Computed values

Compound & Symmetry & Case & expt. & Functional & Result \\
\hline
YRu2Zn2C & P4/mmm & - & - & r2SCAN & E above hull 0.0 meV/atom; crystal binding energy relative to isolated atoms 4.87 eV/atom; electronic DOS g(EF) 0.40 per eV per atom; unrenormalised electronic heat capacity coefficient 5.64 mJ/(mol K²); ρ_calc 8.03 g/cm³ \\
Rb₈Ga₅H₁₅ & #203 & - & - & r2SCAN & phonon entropy Sph(50 K) 179 J/(mol K); phonon entropy Sph(100 K) 367 J/(mol K); phonon entropy Sph(200 K) 610 J/(mol K); phonon entropy Sph(298 K) 787 J/(mol K); phonon entropy Sph(600 K) 1159 J/(mol K); phonon entropy Sph(1000 K) 1476 J/(mol K) \\
Mo₂GaC MAX phase & #194 & uniaxial strain ε = -0.8% along [0001] & - & PBEsol+DMFT & Sommerfeld parameter γ 5.812 mJ/(mol K²) \\
La4AuGe & Pnma & - & - & r2SCAN & E above hull 37 meV/atom; crystal binding energy relative to isolated atoms 4.50 eV/atom; electronic DOS g(EF) 0.68 per eV per atom; unrenormalised electronic heat capacity coefficient 9.66 mJ/(mol K²); ρ_calc 7.52 g/cm³; heat of formation with spin-orbit effects included -0.677 eV/atom \\
Co₂Al & #65 & - & - & PBEsol+DMFT & Sommerfeld parameter γ 37.86 mJ/(mol K²) \\
Ba₄YPt₃O₁₂ & #12 & - & - & r2SCAN & E above hull 7 meV/atom; crystal binding energy relative to isolated atoms 5.29 eV/atom; electronic DOS g(EF) 0.40 per eV per atom; unrenormalised electronic heat capacity coefficient 18.8 mJ/(mol K²); ρ_calc 7.78 g/cm³; heat of formation with spin-orbit effects included -2.137 eV/atom \\
Y₆AgGa₂ & #71 & - & - & r2SCAN & E above hull 22 meV/atom; crystal binding energy relative to isolated atoms 4.11 eV/atom; electronic DOS g(EF) 0.54 per eV per atom; unrenormalised electronic heat capacity coefficient 11.43 mJ/(mol K²); ρ_calc 5.31 g/cm³ \\
Y₃Zn₉Sn₂ & #71 & - & - & r2SCAN & E above hull 78 meV/atom; crystal binding energy relative to isolated atoms 2.69 eV/atom; electronic DOS g(EF) 0.36 per eV per atom; unrenormalised electronic heat capacity coefficient 11.8 mJ/(mol K²); ρ_calc 6.84 g/cm³; heat of formation with spin-orbit effects included -0.391 eV/atom \\
CeNb2VO8 & Cmmm & - & - & r²SCAN+U & E above hull 148 meV/atom; electronic DOS g(EF) 0.54 per eV per atom; unrenormalised electronic heat capacity coefficient 15.4 mJ/(mol K²); ρ_calc 5.58 g/cm³ \\
Ca3AuSb2 & Pnma & - & - & r²SCAN+rVV10 & E above hull 70 meV/atom; crystal binding energy relative to isolated atoms 3.70 eV/atom; electronic DOS g(EF) 0.29 per eV per atom; unrenormalised electronic heat capacity coefficient 4.08 mJ/(mol K²); ρ_calc 5.49 g/cm³; heat of formation with spin-orbit effects included -1.034 eV/atom \\
Ba2Cd2Sb3 & C2/m & - & - & r²SCAN+rVV10 & phonon entropy Sph(50 K) 65.1 J/(mol K); phonon entropy Sph(100 K) 154.0 J/(mol K); phonon entropy Sph(200 K) 264.6 J/(mol K); phonon entropy Sph(298 K) 332.5 J/(mol K); phonon entropy Sph(600 K) 453.6 J/(mol K); phonon entropy Sph(1000 K) 542.5 J/(mol K) \\
Ca₂Ge₂Bi & #65 & - & - & r²SCAN+rVV10 & E above hull 63 meV/atom; crystal binding energy relative to isolated atoms 3.68 eV/atom; electronic DOS g(EF) 0.35 per eV per atom; unrenormalised electronic heat capacity coefficient 4.10 mJ/(mol K²); ρ_calc 5.63 g/cm³; heat of formation with spin-orbit effects included -0.656 eV/atom \\
Ho₅In₃ & #193 & - & - & r2SCAN & E above hull 24 meV/atom; electronic DOS g(EF) 1.15 per eV per atom; unrenormalised electronic heat capacity coefficient 21.76 mJ/(mol K²); ρ_calc 8.53 g/cm³ \\
Lu4MgGe4 & Pnma & - & - & r²SCAN, harmonic, at constant volume & r2SCAN harmonic phonon heat capacity at 298 K 215.1 J/(mol K) \\
ordered V₃W₀.₇₅Mo₀.₂₅ & #123 & - & - & r2SCAN & E above hull 15 meV/atom; crystal binding energy relative to isolated atoms 5.40 eV/atom; electronic DOS g(EF) 1.20 per eV per atom; unrenormalised electronic heat capacity coefficient 11.32 mJ/(mol K²); ρ_calc 9.37 g/cm³; heat of formation with spin-orbit effects included -0.042 eV/atom \\
TlBe2(BO3)F2 & R32 & - & - & r2SCAN & phonon entropy Sph(50 K) 31.5 J/(mol K); phonon entropy Sph(100 K) 68.4 J/(mol K); phonon entropy Sph(200 K) 127.8 J/(mol K); phonon entropy Sph(298 K) 177.3 J/(mol K); phonon entropy Sph(600 K) 294.3 J/(mol K); phonon entropy Sph(1000 K) 397.8 J/(mol K) \\
Sm₃(BO₃)S₃ & #2 & - & - & r2SCAN & phonon entropy Sph(50 K) 22 J/(mol K); phonon entropy Sph(100 K) 74 J/(mol K); phonon entropy Sph(200 K) 172 J/(mol K); phonon entropy Sph(298 K) 246 J/(mol K); phonon entropy Sph(600 K) 396 J/(mol K); phonon entropy Sph(1000 K) 517 J/(mol K) \\
ScC & Pnma & - & ScC (Fm-3m): Sommerfeld coefficient 6 mJ/(mol K²) (low-temperature specific heat) & r²SCAN with the coupling to phonons & r2SCAN Sommerfeld coefficient 1.75 mJ/(mol K²) \\
VFe₃ & #139 & - & - & PBEsol+DMFT & Sommerfeld parameter γ 71.08 mJ/(mol K²) \\
Ni14ZnSn & P4/mmm & - & - & r2SCAN & E above hull 36 meV/atom; crystal binding energy relative to isolated atoms 4.40 eV/atom; electronic DOS g(EF) 1.06 per eV per atom; unrenormalised electronic heat capacity coefficient 40.2 mJ/(mol K²); ρ_calc 9.32 g/cm³; heat of formation with spin-orbit effects included -0.029 eV/atom \\
triiron boride (Fe3B) & #62 & uniaxial strain ε = +0.5% along [001] & - & PBEsol+DMFT & Sommerfeld parameter γ 44.16 mJ/(mol K²) \\
Pd₁₀CdNi & #12 & - & - & PBEsol+DMFT & Sommerfeld parameter γ 63.35 mJ/(mol K²) \\
ScWRu & #74 & constrained to the ScWFe lattice & - & PBEsol+DMFT & Sommerfeld parameter γ 6.054 mJ/(mol K²) \\
MnCu₆Au₂ & #12 & - & - & r2SCAN & E above hull 40 meV/atom; crystal binding energy relative to isolated atoms 3.78 eV/atom; electronic DOS g(EF) 0.32 per eV per atom; unrenormalised electronic heat capacity coefficient 6.84 mJ/(mol K²); ρ_calc 11.54 g/cm³; heat of formation with spin-orbit effects included -0.071 eV/atom \\